Computed values

At the r2SCAN+rVV10 level, Pm-3m BaNbO3(100) on I4/m Ga2Te5(121) (remark: this method failed a lab check: work of separation) shows a work of separation of 1.20 J/m².